{"formula": "Sr6FeIr2O12", "sg": "C2/m", "case": "(110) surface, ending in Sr over O and FeO and, on the other side, ending in O over Sr, O, IrO, O, Sr, O, Sr, O and IrO", "xc": "DFT (r2SCAN)", "mean surface energy [J/m²]": 1.06, "mean tensile surface stress averaged over directions [N/m]": 1.8}
{"formula": "AgCuZnSiTe4", "sg": "#82", "case": "(101) slab, terminated by Ag over Te and, on the other side, terminated by Te over Si", "xc": "r²SCAN+rVV10", "mean surface energy [J/m²]": 0.56, "mean tensile surface stress averaged over directions [N/m]": 0.3}
{"formula": "Ba6Ga5O", "sg": "#167", "case": "(10-11) slab, terminated by Ga over Ga, Ba, Ba, Ga and Ba and, on the other side, terminated by Ba over Ba and O", "xc": "DFT (r2SCAN)", "mean surface energy [J/m²]": 0.65, "mean tensile surface stress averaged over directions [N/m]": 0.5}
{"formula": "LaMoN3", "sg": "#161", "case": "(0001) slab, terminated by half a plane of N over Mo and, on the other side, terminated by half a plane of N over La", "xc": "DFT (r2SCAN)", "mean surface energy [J/m²]": 1.67, "mean tensile surface stress averaged over directions [N/m]": -0.9}
{"formula": "SrIrP", "sg": "#198", "case": "(111) slab, terminated by half a plane of Sr over P and, on the other side, terminated by half a plane of Sr over Ir", "xc": "DFT (r2SCAN)", "mean surface energy [J/m²]": 1.31, "mean tensile surface stress averaged over directions [N/m]": 0.3}
{"formula": "κ-Zr9Mo4O3", "case": "(10-10) slab, terminated by 2 Zr over 4 O and, on the other side, terminated by 2 Zr over Zr4Mo", "xc": "DFT (r2SCAN)", "mean surface energy [J/m²]": 1.75, "mean tensile surface stress averaged over directions [N/m]": 1.5}
{"formula": "La2In", "sg": "#187", "case": "(0001) slab, terminated by LaIn over La and, on the other side, terminated by La over LaIn", "xc": "DFT (r2SCAN)", "mean surface energy [J/m²]": 0.83, "mean tensile surface stress averaged over directions [N/m]": 1.4}
{"formula": "BaPdPtSn2", "sg": "#129", "case": "(001) slab, terminated by Sn over 2 Pd and, on the other side, terminated by Ba over Pt", "xc": "DFT (r2SCAN)", "mean surface energy [J/m²]": 0.91, "mean tensile surface stress averaged over directions [N/m]": 1.0}
{"formula": "V6O13", "sg": "#69", "case": "(013) slab, terminated by O over O and O and, on the other side, terminated by O over O and VO", "xc": "DFT (r2SCAN)", "mean surface energy [J/m²]": 1.07, "mean tensile surface stress averaged over directions [N/m]": 0.5}
{"formula": "Ca6ZrSe8", "sg": "#225", "case": "(210) slab, terminated by Se over Ca4Se2 and, on the other side, terminated by Se over Ca2ZrSe2", "xc": "r²SCAN+rVV10", "mean surface energy [J/m²]": 0.79, "filled surface states above valence top [eV]": 0.55, "mean tensile surface stress averaged over directions [N/m]": 0.3}
{"formula": "V6MoMn", "sg": "P4/mmm", "case": "(001) surface, ending in VMn over 2 V and, on the other side, ending in 2 V over VMo", "xc": "DFT (r2SCAN)", "mean surface energy [J/m²]": 2.47, "mean tensile surface stress averaged over directions [N/m]": 0.0}
{"formula": "VGe2", "sg": "#180", "case": "(10-10) slab, terminated by half a plane of Ge over V and, on the other side, terminated by half a plane of Ge over Ge", "xc": "DFT (r2SCAN)", "mean surface energy [J/m²]": 1.33, "mean tensile surface stress averaged over directions [N/m]": 0.9}
{"formula": "Mg3HfRh4", "sg": "#123", "case": "(001) slab, terminated by 2 Mg over 2 Rh and, on the other side, terminated by 2 Rh over MgHf", "xc": "DFT (r2SCAN)", "mean surface energy [J/m²]": 1.84, "mean tensile surface stress averaged over directions [N/m]": 0.8}
{"formula": "La4Co3MnO12", "sg": "P-1", "case": "(100) surface, ending in half a plane of O over O and O and, on the other side, ending in half a plane of O over 2 O", "xc": "DFT (r2SCAN)", "mean surface energy [J/m²]": 1.52, "mean tensile surface stress averaged over directions [N/m]": 0.8}
{"formula": "MnCo4Ga5", "sg": "#123", "case": "(001) slab, terminated by Mn over Ga and, on the other side, terminated by Ga over Co, Ga, Co, Ga, Co, Ga and Co", "xc": "DFT (r2SCAN)", "mean surface energy [J/m²]": 1.59, "mean tensile surface stress averaged over directions [N/m]": 1.3}
{"formula": "EuAu2Si2", "sg": "#139", "case": "(101) slab, terminated by Au over Si and, on the other side, terminated by Eu over Au", "xc": "DFT (r2SCAN)", "mean surface energy [J/m²]": 1.09, "mean tensile surface stress averaged over directions [N/m]": 1.2}
{"formula": "BaSi4O9", "sg": "P321", "case": "(01-11) surface, ending in O over SiO2, BaSiO3, SiO2, SiO, SiO2, BaSiO3, SiO2, O, O and Si2O2 and, on the other side, ending in O over Si2O2", "xc": "DFT (r2SCAN)", "mean surface energy [J/m²]": 1.36, "mean tensile surface stress averaged over directions [N/m]": -0.2}
{"formula": "skutterudite RhAs3", "case": "(211) slab, terminated by half a plane of Rh over As and, on the other side, terminated by As over half a plane of Rh and As", "xc": "DFT (r2SCAN)", "mean surface energy [J/m²]": 1.36, "mean tensile surface stress averaged over directions [N/m]": 0.4}
{"formula": "Y4Ag2GaAl", "sg": "#166", "case": "(0001) slab, terminated by half a plane of Ag over Y", "xc": "DFT (r2SCAN)", "mean surface energy [J/m²]": 1.18, "mean tensile surface stress averaged over directions [N/m]": 1.5}
{"formula": "C15 Laves phase CeIr2", "case": "(110) slab, terminated by CeIr over Ir and, on the other side, terminated by Ir over CeIr", "xc": "DFT (r2SCAN)", "mean surface energy [J/m²]": 2.01, "mean tensile surface stress averaged over directions [N/m]": 1.9}
{"formula": "L12 MnPt3", "sg": "Pm-3m", "case": "(110) surface, ending in MnPt over 2 Pt and, on the other side, ending in 2 Pt over MnPt", "xc": "DFT (r2SCAN)", "mean surface energy [J/m²]": 2.12, "mean tensile surface stress averaged over directions [N/m]": 1.8}
{"formula": "ordered HgSe0.8S0.2", "sg": "#160", "case": "(01-12) slab, terminated by Se over Hg, Se, Hg and S and, on the other side, terminated by Hg over Se, Hg, Se, Hg and S", "xc": "r²SCAN+rVV10", "mean surface energy [J/m²]": 0.40, "mean tensile surface stress averaged over directions [N/m]": 0.1}
{"formula": "antiperovskite Ba3SnO", "case": "(100) slab, terminated by BaSn over Ba2O and, on the other side, terminated by Ba2O over BaSn", "xc": "r²SCAN+rVV10", "mean surface energy [J/m²]": 0.77, "mean tensile surface stress averaged over directions [N/m]": 0.8}
{"formula": "L12 Ni3Pd", "case": "(100) slab, terminated by NiPd over 2 Ni and, on the other side, terminated by 2 Ni over NiPd", "xc": "DFT (r2SCAN)", "mean surface energy [J/m²]": 2.21, "mean tensile surface stress averaged over directions [N/m]": 2.1}